Compound & Space group & Theory & Formation energy from the elements [eV atom⁻¹] & experimental value \\
\hline
K2PdSe2 & Immm & optB86b-vdW & -0.94 & - \\
Ca2TiV2F18 & P-1 & r²SCAN & -3.45 & - \\
Sr2GeP4 & I-42d & r²SCAN & -0.80 & - \\
Na2SnO3 & C2/m & PBE & -1.71 & Na2SnO3 (phase not stated): formation enthalpy = -276 kcal/mol (298 K) \\